First-principles data

Task: estimate the G0W0+BSE result for LaInWO6 in P312 (remark: doubtful).
Answer: binding energy Eb of the lowest-energy direct exciton 0.665 eV, spectral position of the lowest-energy bright exciton 3.722 eV and BSE refractive index at 589 nm 2.257

Q: What does HSE06+BSE give for Ba2MgF6 in I4/mmm?
A: The binding energy Eb of the lowest-energy direct exciton is 1.216 eV, the spectral position of the lowest-energy bright exciton is 8.133 eV and the BSE refractive index at 589 nm is 1.604.

Task: estimate the HSE06+BSE result for Sr3Ca2ZnN3Cl3 in Cm.
Answer: binding energy Eb of the lowest-energy direct exciton 0.486 eV, spectral position of the lowest-energy bright exciton 2.639 eV and BSE refractive index at 589 nm 2.446

Q: What does HSE06+BSE give for NaClF in I4/mmm?
A: The binding energy Eb of the lowest-energy direct exciton is 2.971 eV.

Task: estimate the HSE06+BSE result for Cs3YNb2O8 in P-3m1.
Answer: binding energy Eb of the lowest-energy direct exciton 1.665 eV, spectral position of the lowest-energy bright exciton 4.511 eV and BSE refractive index at 589 nm 1.899

Task: estimate the HSE06+BSE result for Xe in Fm-3m.
Answer: binding energy Eb of the lowest-energy direct exciton 1.591 eV, spectral position of the lowest-energy bright exciton 5.792 eV, optical absorption threshold at 10 per micron 5.564 eV, R(589 nm) 5.373 % and 589 nm refractive index 1.603
In experiments on Xe (fcc, Fm-3m), the exciton binding energy is 1.02 eV (Wannier series Rydberg, fitted for n >= 2). In experiments on Xe (solid, Fm-3m), the refractive index is 1.49 (40 K).

Q: What does HSE06+BSE give for sulfuric anhydride in P2_1/c (+2% [001] uniaxial strain, lateral dimensions fixed)?
A: The binding energy Eb of the lowest-energy direct exciton is 2.276 eV, the spectral position of the lowest-energy bright exciton is 5.794 eV and the BSE refractive index at 589 nm is 1.692.

Task: estimate the HSE06+BSE result for KNa2VO4 in I-42m.
Answer: binding energy Eb of the lowest-energy direct exciton 2.823 eV, spectral position of the lowest-energy bright exciton 3.163 eV and BSE refractive index at 589 nm 1.747